Calculated properties

| crystal | space group | case | theory | result |
|---|---|---|---|---|
| monoclinic AlO6ScY2 | P21/c, no. 14 | calculated at 300 K | r2SCAN meta-GGA | cubic-to-harmonic force ratio in percent at classical thermal displacements 13; percent 4-phonon contribution to τ⁻¹ of heat-carrying phonons 6; percentage contribution of tunneling to thermal conductivity 8 |
| Ba3Hf2O7 | I4/mmm | at 600 K | r2SCAN meta-GGA | cubic-to-harmonic force ratio in percent at classical thermal displacements 20; percent 4-phonon contribution to τ⁻¹ of heat-carrying phonons 23; percentage contribution of tunneling to thermal conductivity 23 |
| monoclinic Ni2PtS6 | C2/m, no. 12 | calculated at 600 K | r²SCAN+rVV10 | cubic-to-harmonic force ratio in percent at classical thermal displacements 22; percent 4-phonon contribution to τ⁻¹ of heat-carrying phonons 10; percentage contribution of tunneling to thermal conductivity 0.00 |
| orthorhombic AsCaMgPSr | Cmc21, no. 36 | calculated at 300 K | r²SCAN+rVV10 | cubic-to-harmonic force ratio in percent at classical thermal displacements 18; percent 4-phonon contribution to τ⁻¹ of heat-carrying phonons 4; percentage contribution of tunneling to thermal conductivity 4 |
| monoclinic Ge2Na2S6Zn | Cc, no. 9 | calculated at 300 K | r2SCAN meta-GGA | cubic-to-harmonic force ratio in percent at classical thermal displacements 19; percent 4-phonon contribution to τ⁻¹ of heat-carrying phonons 22; percentage contribution of tunneling to thermal conductivity 40 |
| triclinic CrMgO8P2Sr | P-1, no. 2 | calculated at 300 K | r²SCAN+U | cubic-to-harmonic force ratio in percent at classical thermal displacements 13 |
| monoclinic Eu2GeO8Os | C2, no. 5 | calculated at 600 K | r2SCAN meta-GGA | cubic-to-harmonic force ratio in percent at classical thermal displacements 22; percent 4-phonon contribution to τ⁻¹ of heat-carrying phonons 9; percentage contribution of tunneling to thermal conductivity 18 |
| 1T-SiTe2 | P-3m1, no. 164 | calculated at 300 K | r²SCAN+rVV10 | cubic-to-harmonic force ratio in percent at classical thermal displacements 24; percent 4-phonon contribution to τ⁻¹ of heat-carrying phonons 7; percentage contribution of tunneling to thermal conductivity 1 |